Formula; Space group; System; Functional; Median mean free path (MFP) of heat-conducting phonons [nm]; Median speed of heat-carrying phonons [km/s]; τ_median of heat-conducting phonons [ps]
ZrFeRhAl; F-43m; at 600 K; r²SCAN; 24; 3.2; 7.0
CuMnCr4S8; #216; evaluated at temperature T = 600 K; r²SCAN; 53; 2.9; 15